With r2SCAN, we obtain for LuCuO2 [P63/mmc] a wavenumber ν̃ of the most intense IR line of 319 cm⁻¹, an intensity of the strongest infrared line of 1249 km/mol, a combined IR intensity of all vibrational modes of 2056 km/mol and a highest LO frequency of the IR-active modes of 723 cm⁻¹.

With r2SCAN, we obtain for SbO2F [Cc] a wavenumber ν̃ of the most intense IR line of 825 cm⁻¹, an intensity of the strongest infrared line of 546 km/mol, a combined IR intensity of all vibrational modes of 2433 km/mol and a highest LO frequency of the IR-active modes of 919 cm⁻¹.

Calculations on Ti2Fe2O7 [C2/m] with r2SCAN+U and HSE06 yield a wavenumber ν̃ of the most intense IR line of 659 cm⁻¹, an intensity of the strongest infrared line of 2512 km/mol, a combined IR intensity of all vibrational modes of 16253 km/mol and a highest LO frequency of the IR-active modes of 1027 cm⁻¹.

With r2SCAN and HSE06, we obtain for FeY6Si2S14 [P3] a wavenumber ν̃ of the most intense IR line of 505 cm⁻¹, an intensity of the strongest infrared line of 1877 km/mol, a combined IR intensity of all vibrational modes of 12000 km/mol and a highest LO frequency of the IR-active modes of 578 cm⁻¹.

Calculations on K2PdC4N4 [P21/c] with r2SCAN yield a wavenumber ν̃ of the most intense IR line of 2171 cm⁻¹, an intensity of the strongest infrared line of 235 km/mol, a combined IR intensity of all vibrational modes of 1188 km/mol and a highest LO frequency of the IR-active modes of 2187 cm⁻¹.

Calculations on BiAgK2 [Cmcm] with r2SCAN+rVV10 and r2SCAN yield a wavenumber ν̃ of the most intense IR line of 73 cm⁻¹, an intensity of the strongest infrared line of 72.9 km/mol, a combined IR intensity of all vibrational modes of 274 km/mol and a highest LO frequency of the IR-active modes of 175 cm⁻¹.

With r2SCAN, we obtain for In2Zn2O5 [P63/mmc] a wavenumber ν̃ of the most intense IR line of 307 cm⁻¹, an intensity of the strongest infrared line of 2546 km/mol, a combined IR intensity of all vibrational modes of 5116 km/mol and a highest LO frequency of the IR-active modes of 730 cm⁻¹.

Calculations on W2AgLaO8 [P-1] with r2SCAN yield a wavenumber ν̃ of the most intense IR line of 566 cm⁻¹, an intensity of the strongest infrared line of 2676 km/mol, a combined IR intensity of all vibrational modes of 11068 km/mol and a highest LO frequency of the IR-active modes of 917 cm⁻¹.

Calculations on KCoPO4·H2O [Pc] with r2SCAN+U and HSE06 yield a wavenumber ν̃ of the most intense IR line of 3500 cm⁻¹, an intensity of the strongest infrared line of 1325 km/mol, a combined IR intensity of all vibrational modes of 6589 km/mol and a highest LO frequency of the IR-active modes of 3535 cm⁻¹.

With r2SCAN+rVV10 and r2SCAN, we obtain for ZrCa2Se4 [Pbam] a wavenumber ν̃ of the most intense IR line of 188 cm⁻¹, an intensity of the strongest infrared line of 725 km/mol, a combined IR intensity of all vibrational modes of 3137 km/mol and a highest LO frequency of the IR-active modes of 270 cm⁻¹.

Calculations on MgGa2SnO6 [R3] with r2SCAN yield a wavenumber ν̃ of the most intense IR line of 479 cm⁻¹, an intensity of the strongest infrared line of 2002 km/mol, a combined IR intensity of all vibrational modes of 6947 km/mol and a highest LO frequency of the IR-active modes of 711 cm⁻¹.

Calculations on grossite (Al4CaO7) with r2SCAN yield a wavenumber ν̃ of the most intense IR line of 703 cm⁻¹, an intensity of the strongest infrared line of 1012 km/mol, a combined IR intensity of all vibrational modes of 8039 km/mol and a highest LO frequency of the IR-active modes of 1021 cm⁻¹.